DFT results

When Cs2ZrAg2Po4 (space group C222) is calculated with r²SCAN+rVV10, the effective mass of holes in the b direction is 0.39 mₑ, the hole effective mass along c is 0.86 mₑ and the m_h* (∥ a) is 1.1 mₑ.
We ran r²SCAN on monoclinic K2SnP2O7 (space group No. 14) and found that its effective mass of holes in the b direction is 17 mₑ, its hole effective mass at 3° from the normal to the bc plane is 27 mₑ and its hole effective mass at 3 degrees from the crystallographic c direction is 39 mₑ.